Calculated properties

Q: What does r²SCAN give for Cu3Mn3Te8 (space group No. 166)?
A: The volume is 25.2 Å³ per atom.